Calculated properties

NaCl-type rubidium bromide | RPBE | polycrystalline shear modulus G: 5.31 GPa | E (polycrystalline average): 13.3 GPa | isotropic transverse contraction ratio: 0.256 | elastic tensor component C11: 19.0 GPa | elastic tensor component C12: 4.2 GPa | elastic tensor component C13: 4.2 GPa; vs experimental value: shear modulus = 6.46 GPa (rock salt, single crystal, 295 K, Hill average of single-crystal constants, ultrasonic pulse), Young's modulus = 17 GPa (polycrystal, 298 K), Poisson's ratio = 0.301 (rock salt, single crystal, 300 K, Hill average of measured single-crystal constants, ultrasonic pulse), C11 = 31.57 GPa (NaCl structure, single crystal, 298 K, adiabatic, ultrasonic), C12 = 4.8 GPa (single crystal)